Calculated properties

* intermetallic FeBe3 (P3m1, no. 156), double counting: fixed, kelvin: 600: PBEsol+DMFT at 600 K with a fixed double counting, paramagnetic paramagnetic DMFT band gap 0.0 eV, mass enhancement m*/m from DFT+DMFT 2.0, DMFT-calculated electronic heat capacity coefficient per f.u. 14.9 mJ/(mol K²), largest long-time local moment (z component, paramagnetic DMFT) 0.9 μB, highest DMFT-calculated instantaneous local moment along the quantization axis 1.88 μB
* intermetallic SrCo5Ga6 (P6/mmm, no. 191), double counting: fixed, kelvin: 600: PBEsol+DMFT at 600 K with a fixed double counting, paramagnetic paramagnetic DMFT band gap 0.0 eV, mass enhancement m*/m from DFT+DMFT 1.9, DMFT-calculated electronic heat capacity coefficient per f.u. 87.9 mJ/(mol K²), largest long-time local moment (z component, paramagnetic DMFT) 0.8 μB, highest DMFT-calculated instantaneous local moment along the quantization axis 1.60 μB
* Y2Co9Ni6Cu2 (C2/m), double counting: fixed, kelvin: 600: PBEsol+DMFT at 600 K with a fixed double counting, paramagnetic paramagnetic DMFT band gap 0.0 eV, mass enhancement m*/m from DFT+DMFT 2.1, DMFT-calculated electronic heat capacity coefficient per f.u. 310.2 mJ/(mol K²), largest long-time local moment (z component, paramagnetic DMFT) 0.8 μB, highest DMFT-calculated instantaneous local moment along the quantization axis 1.60 μB
* lithium chromium oxide Li2CrO3 (C2/m, no. 12), u: 7.5, double counting: following, kelvin: 600: PBEsol+DMFT at 600 K with U = 7.5 eV, paramagnetic paramagnetic DMFT band gap 0.0 eV, largest long-time local moment (z component, paramagnetic DMFT) 2.0 μB, highest DMFT-calculated instantaneous local moment along the quantization axis 2.31 μB